[DFT-r2SCAN] BaPdIn3 (space group No. 107): wavelength (dip in reflectance) = 440 nm, reflectance (dip in reflectance) = 45 %
[r²SCAN with HSE06 band edges] Ga8SbAs7 (space group No. 216), Sb on the Ga site, site 16e at 0.62 0.62 0.62 (remark: further charges may be stable): zero phonon line (electron capture at charge +2) = 0.58 eV, relaxation energy (electron capture at charge +2) = 0.18 eV, mean phonon energy (electron capture at charge +2) = 21 meV, lower bound on the Huang Rhys factor (electron capture at charge +2) = 8.5, classical barrier to nonradiative capture (electron capture at charge +2) = 0.23 eV, emission peak if radiative (electron capture at charge +2) = 0.40 eV